Calculated properties

Q: What does HSE06 with spin–orbit coupling give for Al0.1875Ga0.8125N/Al0.75Ga0.25N on GaN(0001)?
A: The barrier height for electrons going from the first layer to the second layer is 0.694 eV, the theoretical band gap of the first layer is 3.572 eV and the theoretical band gap of the second layer is 4.544 eV.

In experiments on the interface of InP with InAs, the conduction band offset is 0.5 eV (InP's edge is the higher).
Q: What does HSE06 with spin–orbit coupling give for the indium arsenide/indium phosphide heterojunction, coherently strained to (110)-oriented InP?
A: The barrier height for electrons going from the first layer to the second layer is 0.396 eV, the barrier height for holes going from the first layer to the second layer is 0.613 eV, the theoretical band gap of the first layer is 0.375 eV and the theoretical band gap of the second layer is 1.384 eV.

Task: estimate the HSE06 with spin–orbit coupling result for In0.1875Ga0.8125Sb/Al0.25Ga0.75As0.3125Sb0.6875 on GaSb(001).
Answer: barrier height for electrons going from the first layer to the second layer 0.000219 eV, barrier height for holes going from the first layer to the second layer 0.223 eV, theoretical band gap of the first layer 0.425 eV and theoretical band gap of the second layer 0.649 eV

Task: estimate the a dielectric-dependent hybrid with spin–orbit coupling result for the lead metastannate/Sr0.5Ca0.5SnO3 heterojunction, coherently strained to (001)-oriented Sr0.5Ca0.5Zr0.25Sn0.75O3 (remark: this method failed a lab check: barrier for electrons).
Answer: barrier height for electrons going from the first layer to the second layer 0.212 eV